DFT results

- ZnTl2SiP4 (I-42m, tetragonal): rev-vdW-DF2 second-order elastic constant C13 50.15 GPa, second-order elastic constant C33 92.42 GPa, second-order elastic constant C44 44.74 GPa, polycrystalline Poisson's ratio ν (Hill average) 0.278, isotropic aggregate V_P 4.402 km/s, shear sound speed (polycrystalline) 2.440 km/s
- InAl5AsSb5 (P3m1, trigonal): DFT-PBEsol second-order elastic constant C13 29.35 GPa, second-order elastic constant C33 103.5 GPa, second-order elastic constant C44 25.22 GPa, polycrystalline Poisson's ratio ν (Hill average) 0.275, empirical Vickers hardness estimate 4.327 GPa, isotropic aggregate V_P 4.551 km/s
- ordered Sn0.5GeSi1.5N4 (R-3m, rhombohedral): DFT-PBEsol second-order elastic constant C13 90.90 GPa, second-order elastic constant C33 551.6 GPa, second-order elastic constant C44 167.4 GPa, polycrystalline Poisson's ratio ν (Hill average) 0.203, empirical Vickers hardness estimate 27.62 GPa, isotropic aggregate V_P 9.297 km/s